{"formula": "ScAl7P8", "sg": "#156", "xc": "r²SCAN+rVV10", "total magnetic moment [μB per formula unit]": 0.00}
{"formula": "GaN", "sg": "R3m", "xc": "r2SCAN", "total spin moment [μB per formula unit]": 0.00}
{"formula": "K3OI", "sg": "Pm-3m", "xc": "r2SCAN", "net magnetic moment [μB per formula unit]": 0.00}
{"formula": "FeCuC5N6O", "sg": "I4mm", "xc": "PBEsol+U+SOC", "remark": "other calculations of this phase find no net moment", "total magnetic moment [μB/formula unit]": 1.00}
{"formula": "Ta6SnSi", "sg": "Pm-3", "xc": "r2SCAN", "net moment per formula unit [μB]": 0.00}
{"formula": "WOsB4", "sg": "#59", "xc": "r2SCAN", "magnetic moment [μB per formula unit]": 0.00}
{"formula": "Fe4Co4SiGe3", "sg": "#6", "xc": "r2SCAN", "remark": "another spin order may be lower", "M_tot per f.u. [μB]": 14.74}
{"formula": "MoWIn2O8", "sg": "#2", "xc": "BLYP", "remark": "another spin order may be lower", "magnetic moment [μB/formula unit]": 1.57}
{"formula": "beta-FeB", "sg": "Pnma", "xc": "LDA", "magnetic moment [μB per formula unit]": 1.18}
{"formula": "CrMnSb2", "sg": "#58", "xc": "LDA", "remark": "another spin order may be lower", "total magnetic moment [μB/formula unit]": 5.04}
{"formula": "yttrium trifluoride", "sg": "#165", "xc": "r2SCAN", "total spin moment [μB/formula unit]": 0.00}
{"formula": "Gd2S3-type scandia", "sg": "#62", "xc": "r2SCAN", "net moment [μB/formula unit]": 0.00}
{"formula": "NaNi3SnS2", "sg": "#166", "xc": "r2SCAN", "remark": "the magnetic order is undecided", "magnetic moment per formula unit [μB]": 0.00}
{"formula": "Zn2CrO4", "sg": "C2/c", "xc": "HSE06", "remark": "another spin order may be lower", "total magnetic moment [μB per formula unit]": 2.00}
{"formula": "BaEu2ZnO5", "sg": "#62", "xc": "PBEsol", "total spin moment per formula unit [μB]": 12.00}
{"formula": "potassium beryllium fluoroborate", "sg": "#167", "xc": "r2SCAN", "magnetic moment per formula unit [μB]": 0.00}
{"formula": "fergusonite samarium niobate", "xc": "r2SCAN", "remark": "4f moments left out", "net magnetic moment [μB/formula unit]": 0.00}
{"formula": "Cs2Pt(TeO3)Cl2", "sg": "#2", "xc": "r²SCAN+rVV10", "magnetic moment per formula unit [μB]": 0.00}
{"formula": "HgCdO2", "sg": "#12", "xc": "r²SCAN+rVV10", "magnetic moment per formula unit [μB]": 0.00}
{"formula": "CuB6Se2", "sg": "#15", "xc": "r2SCAN", "net moment per formula unit [μB]": 0.00}
{"formula": "GdPt", "sg": "Pnma", "xc": "r2SCAN", "magnetic moment per formula unit [μB]": 7.29}
{"formula": "NiCd3O4", "sg": "Pmmm", "xc": "PBEsol", "net magnetic moment [μB per formula unit]": 0.00}
{"formula": "NaNb3Cl8", "sg": "R-3m", "xc": "r2SCAN", "total magnetic moment [μB per formula unit]": 0.00}
{"formula": "Fe3Ga", "sg": "#63", "xc": "r2SCAN", "remark": "another spin order may be lower", "total magnetic moment per formula unit [μB]": 7.11}
{"formula": "Ba3GeTeS4", "sg": "#160", "xc": "r2SCAN", "magnetic moment [μB/formula unit]": 0.00}
{"formula": "Cu2Ga2Te3S", "sg": "Pc", "xc": "r²SCAN+rVV10", "total spin moment [μB/formula unit]": 0.00}
{"formula": "NaFeBr4", "sg": "#62", "xc": "r²SCAN+U+rVV10", "total magnetic moment [μB/formula unit]": 0.00}
{"formula": "C10H10FeN4O10", "sg": "P-1", "xc": "rev-vdW-DF2+SOC", "net moment [μB/formula unit]": 4.00}
{"formula": "tin ditelluride", "sg": "#58", "xc": "r²SCAN+rVV10", "net magnetic moment [μB per formula unit]": 0.00}
{"formula": "TiSn3O8", "sg": "#13", "xc": "r²SCAN+rVV10", "net magnetic moment [μB per formula unit]": 0.00}
{"formula": "Rb3Fe2F7", "sg": "#139", "xc": "r2SCAN", "total spin moment [μB per formula unit]": 0.00}
{"formula": "Sc3FeO6", "sg": "#36", "xc": "r2SCAN", "remark": "not the ground state", "magnetic moment [μB/formula unit]": 5.0}